First-principles data

Task: estimate the r²SCAN+U shifted to the HSE06 gap result for Sr3CaV4O12 [Cm, #8].
Answer: 589 nm refractive index along an indicatrix axis inclined at 4° to a 3.30, refractive index at 589 nm for light polarized nearly perpendicular to the ab plane 3.58 and refractive index for 589 nm light polarised parallel to the b-axis 4.24

Q: What does r²SCAN+rVV10 with HSE06 band edges give for monolayer tungsten diselenide stacked on monolayer MoTeS?
A: The CBO (top layer relative to the bottom layer) is 1.18 eV.

Task: estimate the r²SCAN+rVV10 result for RaSe3 [P-421m, #113].
Answer: me* 0.53 m₀

Q: What does r²SCAN+rVV10 with HSE06 band edges give for Cl on O's site in WO(P2O7) [C2/m] (site 4i at 0.01 0 0.76, in the growth that favours it most) (remark: further charges may be stable)?
A: The energy of defect formation with the Fermi level at the gap centre is -0.57 eV.

Task: estimate the HSE06 result for chalcopyrite ZnSnAs2 (+1% biaxial strain in the (001) plane, other dimensions held).
Answer: calculated lowest direct band-gap energy E_dir 0.529 eV, E_strained − E_unstrained 2.120 meV per atom and average of the two in-plane principal stresses (tension taken as positive) 1.305 GPa
As measured, unstrained ZnSnAs2 (I-42d) has a band gap of 0.73 eV.

Task: estimate the r²SCAN+rVV10 result for Ag2MnSnTe4 [I-42m, #121] (remark: without LO-TO splitting).
Answer: highest-frequency Γ mode without LO–TO splitting 195 cm-1

Q: What does r²SCAN+rVV10 give for F-43m ZnS(110) on Ia-3 Gd2O3(110)?
A: The work of separation is 1.46 J m⁻², the shortest nearest-neighbor distance across the interface is 1.93 Å and the interface dipole potential is 2.66 eV.

Task: estimate the r²SCAN result for TiTa2Pt [P42/mmc, #131].
Answer: density of states at the Fermi level with spin-orbit coupling 0.45 per eV per atom and cohesive energy per atom with spin-orbit coupling (SOC) 6.79 eV per atom